Calculated properties

| crystal | space group | system | theory | remark | result |
|---|---|---|---|---|---|
| HfZrO4 | Pc | W on Hf's site next to a vacancy of Hf, an ordered alloy | HSE06 | the host may rearrange around W_Hf–v_Hf(+1); W_Hf–v_Hf can rearrange into a lower defect; v_Hf(0) can rearrange into a lower defect; the host may rearrange around v_Hf(0); v_Hf can rearrange into a lower defect; a level of W_Hf–v_Hf may be missing | E_bind (positive if bound) for Fermi level at the host's own trapped hole's level -0.34 eV |
| CuAu-I ordered In₀.₅Ga₀.₅As | - | As-site C adjacent to Ga-site Si (C_As–Si_Ga), an ordered alloy | r²SCAN | C_As–Si_Ga(0) can rearrange into a lower defect | E_bind (positive if bound) for C_As′ + Si_Ga• ⇌ (C_As-Si_Ga)× 0.51 eV |
| 3C-silicon carbide | F4̄3m | Si-site Al adjacent to Si-site P (Al_Si–P_Si) | HSE06 | - | E_bind (positive if bound) for Fermi energy at mid-gap 0.49 eV; E_bind (positive if bound) for Fermi energy at the conduction band edge 0.49 eV |
| sapphire (aluminum oxide) | - | Al-site Zn adjacent to the Cu interstitial (Zn_Al–Cuᵢ) | PBE0 | Zn_Al–Cu_i(+2) can rearrange into a lower defect; Zn_Al–Cu_i can rearrange into a lower defect | E_bind (positive if bound) for Zn_Al× + Cuᵢ•• ⇌ (Zn_Al-Cuᵢ)•• 1.32 eV |
| zirconium silicate | I4₁/amd | vacant O site adjacent to a vacant Si site (Va_O–Va_Si) | PBE0 | v_O–v_Si(+2) can rearrange into a lower defect; the host may rearrange around v_O–v_Si(+2); v_O–v_Si can rearrange into a lower defect; v_Si(0) can rearrange into a lower defect; the host may rearrange around v_Si(0); v_Si can rearrange into a lower defect | E_bind (positive if bound) for Va_O•• + Va_Si× ⇌ (Va_O-Va_Si)•• 3.17 eV |
| ferroelectric orthorhombic hafnia | - | Hf-site Sc adjacent to Hf-site Ti (Sc_Hf–Ti_Hf) | HSE06 | the host may rearrange around Sc_Hf–Ti_Hf(+1); the host may rearrange around Sc_Hf(+1) | E_bind (positive if bound) for Sc_Hf• + Ti_Hf× ⇌ (Sc_Hf-Ti_Hf)• 0.19 eV |
| diamond cubic Si | Fd-3m | Al on Si's site next to Sb on Si's site | HSE06 | - | E_bind (positive if bound) for Fermi energy at the valence band edge 0.65 eV; E_bind (positive if bound) for Fermi energy at mid-gap 0.65 eV; E_bind (positive if bound) for Fermi energy at the conduction band edge 0.65 eV; E_bind (positive if bound) for neutral pair from neutral constituents 1.79 eV |
| 2H-WS2 | P63/mmc | O on S's site next to a vacancy of W | HSE06 | - | E_bind (positive if bound) for Fermi energy at the valence band edge 0.43 eV; E_bind (positive if bound) for Fermi energy at mid-gap 0.52 eV; E_bind (positive if bound) for neutral pair from neutral constituents 0.43 eV |
| monoclinic zirconium dioxide | - | O-site C adjacent to O-site C (C_O–C_O) | HSE06 | a level of C_O–C_O may be missing | E_bind (positive if bound) for Fermi energy at mid-gap 4.47 eV; E_bind (positive if bound) for Fermi energy at the conduction band edge -0.90 eV; E_bind (positive if bound) for neutral pair from neutral constituents 4.79 eV |
| indium phosphide | - | vacant In site adjacent to a vacant P site (Va_In–Va_P) | r²SCAN | v_In can rearrange into a lower defect | E_bind (positive if bound) for Va_In′ + Va_P• ⇌ (Va_In-Va_P)× 2.10 eV; E_bind (positive if bound) for Va_In′′′ + Va_P• ⇌ (Va_In-Va_P)′′ 1.98 eV |
| wurtzite GaN | P63mc | Cd on Ga's site next to Li on Ga's site | r²SCAN | - | E_bind (positive if bound) for Cd_Ga′ + Li_Ga′ ⇌ (Cd_Ga-Li_Ga)′′ -0.12 eV; E_bind (positive if bound) for Cd_Ga′ + Li_Ga′′ ⇌ (Cd_Ga-Li_Ga)′′′ -0.94 eV |
| α-quartz SiO2 | P3221 | Hf on Si's site next to a vacancy of Si | PBE0 | Hf_Si–v_Si can rearrange into a lower defect | E_bind (positive if bound) for Hf_Si× + Va_Si× ⇌ (Hf_Si-Va_Si)× 2.41 eV |
| zinc oxide | - | O-site N adjacent to Zn-site Sn (N_O–Sn_Zn) | PBE0 | - | E_bind (positive if bound) for N_O′ + Sn_Zn•• ⇌ (N_O-Sn_Zn)• 1.94 eV |
| α-quartz GeO2 | P3121 | Si on Ge's site next to Y on Ge's site | HSE06 | Si_Ge–Y_Ge can rearrange into a lower defect; Y_Ge can rearrange into a lower defect | E_bind (positive if bound) for Fermi energy at mid-gap 0.06 eV; E_bind (positive if bound) for Fermi energy at the conduction band edge 0.06 eV; E_bind (positive if bound) for neutral pair from neutral constituents 0.11 eV |
| cassiterite (tin dioxide) | - | Sn-site Nb adjacent to Sn-site Zn (Nb_Sn–Zn_Sn) | HSE06 | - | E_bind (positive if bound) for Fermi energy at mid-gap 1.47 eV; E_bind (positive if bound) for Fermi energy at the conduction band edge 1.47 eV; E_bind (positive if bound) for neutral pair from neutral constituents 2.98 eV |
| bixbyite indium(III) oxide | - | In-site Sn adjacent to the F interstitial (Sn_In–Fᵢ) | r²SCAN | Sn_In–F_i(+1) is lower with its parts further apart; F_i can rearrange into a lower defect | E_bind (positive if bound) for Sn_In• + Fᵢ× ⇌ (Sn_In-Fᵢ)• 0.15 eV |
| cubic scandia | Ia3̄ | Sc-site Si adjacent to Sc-site Si (Si_Sc–Si_Sc) | HSE06 | some electrons of Si_Sc–Si_Sc(-4) may be the host's own | E_bind (positive if bound) for Si_Sc′ + Si_Sc′ + 2 e⁻ ⇌ (Si_Sc-Si_Sc)′′′′ 1.19 eV |
| disilicon dinitride oxide | Cmc2₁ | O-site F adjacent to an O-on-N antisite (F_O–O_N) | HSE06 | the host may rearrange around F_O(0) | E_bind (positive if bound) for neutral pair from neutral constituents 3.41 eV |
| InGaZnO4 | P2/m | Hf on In's site next to W on In's site, an ordered alloy | PBE0 | - | E_bind (positive if bound) for Hf_In• + W_In•• ⇌ (Hf_In-W_In)••• -0.36 eV; E_bind (positive if bound) for Hf_In• + W_In• ⇌ (Hf_In-W_In)•• -0.15 eV |
| diamond-cubic Ge | Fd-3m | Al on Ge's site next to Ga on Ge's site | HSE06 | - | E_bind (positive if bound) for Al_Ge′ + Ga_Ge′ ⇌ (Al_Ge-Ga_Ge)′′ -0.63 eV |
| Cu2O | Pn-3m | Na on Cu's site next to interstitial H | r²SCAN | Na_Cu–H_i(-1) is lower with its parts further apart; the host may rearrange around H_i(-1) | E_bind (positive if bound) for Na_Cu× + Hᵢ′ ⇌ (Na_Cu-Hᵢ)′ 0.14 eV |
| anatase titanium dioxide | - | Ti-site Al adjacent to Ti-site Mg (Al_Ti–Mg_Ti) | HSE06 | the host may rearrange around Al_Ti–Mg_Ti(+1); a lower state of Al_Ti–Mg_Ti(+1) may be missing; the host may rearrange around Al_Ti(+1); the host may rearrange around Mg_Ti(+2) | E_bind (positive if bound) for Fermi level at the host's own trapped hole's level 1.40 eV |
| boron nitride | F4̄3m | B-site Mg adjacent to a vacant B site (Mg_B–Va_B) | r²SCAN | Mg_B–v_B(0) can rearrange into a lower defect; Mg_B–v_B can rearrange into a lower defect | E_bind (positive if bound) for Mg_B× + Va_B× ⇌ (Mg_B-Va_B)× 0.73 eV |
| monoclinic gallium(III) oxide | - | Ga-site In adjacent to Ga-site Sn (In_Ga–Sn_Ga) | r²SCAN | - | E_bind (positive if bound) for In_Ga× + Sn_Ga• ⇌ (In_Ga-Sn_Ga)• 0.00 eV |